When WMgYNaO6 (space group P21, monoclinic) is calculated with r²SCAN, the cohesive energy with spin-orbit coupling is 6.07 eV/atom. When WCa3N4 (space group Pnma, orthorhombic) is calculated with r²SCAN, the cohesive energy with spin-orbit coupling is 5.39 eV/atom. When Na3WO3F3 (space group R3) is calculated with r²SCAN, the cohesive energy with spin-orbit coupling is 4.91 eV/atom. When Ta4S9Cl8 (space group I4mm, tetragonal) is calculated with r2SCAN+rVV10, the cohesive energy with spin-orbit coupling is 4.47 eV/atom.